Computed values

With r2SCAN shifted to the HSE06 gap, we obtain for Na2 O2 Pd1 (Immm) a refractive index at 589 nm (along a) of 2.20, a refractive index at 589 nm (along b) of 1.93 and a refractive index at 589 nm (along c) of 2.06.
With r2SCAN+rVV10 shifted to the HSE06 gap, we obtain for Ba1 Li1 P1 (P6₃/mmc) a refractive index at 589 nm (across c) of 3.29 and a refractive index at 589 nm (along c) of 3.46.
With r2SCAN shifted to the HSE06 gap, we obtain for I1 O8 Sc2 Y1 (Cmmm) a refractive index at 589 nm (along a) of 1.92, a refractive index at 589 nm (along b) of 1.99 and a refractive index at 589 nm (along c) of 2.04.
Calculations on RbTlMgF6 (Imma) with r2SCAN shifted to the HSE06 gap yield a refractive index at 589 nm (along a) of 1.50, a refractive index at 589 nm (along b) of 1.46 and a refractive index at 589 nm (along c) of 1.46.
Calculations on Se4 Te1 Zn5 (R3m) with r2SCAN shifted to the HSE06 gap with spin–orbit coupling yield a refractive index at 589 nm (across c) of 2.72 and a refractive index at 589 nm (along c) of 2.77.
With r2SCAN shifted to the HSE06 gap, we obtain for Tl2CaP4O12 (I-4) a refractive index at 589 nm (across c) of 1.74 and a refractive index at 589 nm (along c) of 1.80.
Calculations on Cl1 Mo1 Na3 O4 (P4/nmm) with r2SCAN shifted to the HSE06 gap yield a refractive index at 589 nm (across c) of 1.74 and a refractive index at 589 nm (along c) of 1.78.
Calculations on C10H20CuN2O6 (P21/c) with r2SCAN+rVV10 shifted to the HSE06 gap yield a refractive index at 589 nm (at 13° from a) of 1.50, a refractive index at 589 nm (along b) of 1.52 and a refractive index at 589 nm (at 36° from c) of 1.60.
With r2SCAN+rVV10 shifted to the HSE06 gap, we obtain for BaSr2SnSe4 (Imma) a refractive index at 589 nm (along a) of 2.83, a refractive index at 589 nm (along b) of 2.81 and a refractive index at 589 nm (along c) of 2.78.
With r2SCAN shifted to the HSE06 gap with spin–orbit coupling, we obtain for dicalcium plumbide (Ca₂Pb) (Pnma) a refractive index at 589 nm (along a) of 3.73, a refractive index at 589 nm (along b) of 3.80 and a refractive index at 589 nm (along c) of 4.03.
With r2SCAN shifted to the HSE06 gap, we obtain for Am1 Cs1 O8 W2 (C2/c) a refractive index at 589 nm (nearly perpendicular to the ab plane) of 2.03, a refractive index at 589 nm (at 5° from a) of 2.06 and a refractive index at 589 nm (along b) of 2.08.
Calculations on As1 H1 O5 Sn1 (P-1) with r2SCAN shifted to the HSE06 gap yield a refractive index at 589 nm (at 30° from b) of 1.73, a refractive index at 589 nm (at 41° from c) of 1.74 and a refractive index at 589 nm (at 28° from a) of 1.76.
Calculations on Ca1 Cu2 H6 Sr1 (C2/c) with r2SCAN shifted to the HSE06 gap yield a refractive index at 589 nm (along b) of 2.35, a refractive index at 589 nm (at 5° from a) of 2.40 and a refractive index at 589 nm (nearly perpendicular to the ab plane) of 2.67.
Calculations on Li2 O3 Ta1 (C2/m) with r2SCAN shifted to the HSE06 gap yield a refractive index at 589 nm (at 33° from c) of 2.09, a refractive index at 589 nm (at 15° from a) of 2.60 and a refractive index at 589 nm (along b) of 3.55.
Calculations on C₁₄H₁₄O₃ (P-1) with r2SCAN+rVV10 shifted to the HSE06 gap yield a refractive index at 589 nm (at 20° from a) of 1.58, a refractive index at 589 nm (at 15° from b) of 2.02 and a refractive index at 589 nm (at 39° from c) of 2.47.
With r2SCAN+rVV10 shifted to the HSE06 gap, we obtain for C3H2F3N3S (P21/c) a refractive index at 589 nm (at 46° from a) of 1.60, a refractive index at 589 nm (along b) of 1.82 and a refractive index at 589 nm (at 18° from c) of 1.83.